Crystal	Space group	Method	Remark	Result
CaIr2In	Pmma	r2SCAN meta-GGA	-	magnetic moment 0.00 μB/formula unit
Co$_{5}$Au	P4/nmm, #129	r2SCAN meta-GGA	the magnetic order is undecided	net magnetisation 9.69 μB per formula unit
Ni$_{2}$TeO	P4/mmm, #123	r2SCAN meta-GGA	not the ground state	magnetic moment per formula unit 1.52 μB
CsMnO4	I41/amd	DFT (PBE)	-	net moment per formula unit 0.00 μB
Na$_{4}$CaCr$_{3}$O$_{12}$	I$\bar{4}$2d, #122	r2SCAN meta-GGA	-	total magnetic moment 0.00 μB per formula unit
PdSiSe$_{3}$	C2/m, #12	rev-vdW-DF2	-	magnetic moment 0.00 μB per formula unit
Ta$_{4}$CrFe$_{3}$	I4/mmm, #139	GAM	another spin order may be lower	total spin moment 2.94 μB/formula unit
CeAc$_{3}$O$_{6}$	R$\bar{3}$, #148	r²SCAN+U	-	net moment per formula unit 1.0 μB
Li4NpO5	I4/m	PBEsol+SOC	other calculations of this phase find no net moment	total spin moment per formula unit 0.81 μB
KNi3Sn5	P6/mmm	r2SCAN meta-GGA	-	magnetic moment 0.00 μB per formula unit
ZnBe$_{3}$Te$_{4}$	P6$_{3}$mc, #186	r²SCAN+rVV10	-	total magnetic moment 0.00 μB/formula unit
Mg$_{2}$CrMnF$_{10}$	P2$_{1}$/c, #14	PBE+U	another spin order may be lower	total spin moment 7.0 μB per formula unit
Ba2BiH	P4/nmm	r2SCAN meta-GGA	-	total magnetic moment 0.00 μB per formula unit
LiCoAs	P4/nmm, #129	r2SCAN meta-GGA	-	net magnetic moment 0.00 μB per formula unit
HgAu$_{2}$SnS$_{4}$	I$\bar{4}$2m, #121	r²SCAN+rVV10	-	total magnetic moment 0.00 μB/formula unit
Cu$_{5}$TeS$_{4}$	I$\bar{4}$m2, #119	r²SCAN+rVV10	-	net moment per formula unit 0.00 μB
CaRu3B2	P6/mmm	DFT (PBEsol)	-	magnetic moment 0.00 μB per formula unit
Na4HgSe3	Cc	r²SCAN+rVV10	-	magnetic moment per formula unit 0.00 μB
YZrS	P4/nmm, #129	r2SCAN meta-GGA	-	magnetic moment per formula unit 0.4 μB
Ba$_{4}$Zn$_{3}$Ga	Pmm2, #25	r2SCAN meta-GGA	-	net moment 0.00 μB/formula unit
RbFeF4	P4/mbm	r²SCAN+U	-	net magnetisation 0.00 μB per formula unit
UPAs	P4/nmm	MVS	other calculations of this phase find no net moment	total magnetic moment 1.82 μB/formula unit
SiF4	I-43m	r2SCAN meta-GGA	-	net magnetic moment 0.00 μB/formula unit
Re$_{2}$Sn$_{2}$S$_{7}$Se	P3m1, #156	rVV10	another spin order may be lower	total magnetic moment 1.71 μB per formula unit
KCaNb2O6	Cmmm	r²SCAN+rVV10	-	net moment per formula unit 0.00 μB
Na$_{3}$Mn$_{6}$Ga$_{2}$As$_{6}$Te$_{2}$	P$\bar{3}$m1, #164	r2SCAN meta-GGA	-	magnetic moment per formula unit 0.00 μB
ilmenite-type MnSnO3	R-3	r²SCAN+U	-	net magnetic moment per f.u. 0.00 μB
KMnTe$_{2}$	I$\bar{4}$m2, #119	PBEsol+SOC	-	magnetic moment per formula unit 4.01 μB
Co$_{6}$ZnGaSn$_{4}$	P6/mmm, #191	HSE12s	another spin order may be lower	magnetic moment 11.74 μB per formula unit
iron cobalt germanide FeCoGe2	P6/mmm	r2SCAN meta-GGA	-	total magnetic moment 1.95 μB per formula unit
charge-ordered BaYCo$_{2}$O$_{5}$	-	r2SCAN meta-GGA	-	magnetic moment 0.00 μB per formula unit
VPdPt$_{2}$	P4/mmm, #123	SCAN	-	magnetic moment per formula unit 1.37 μB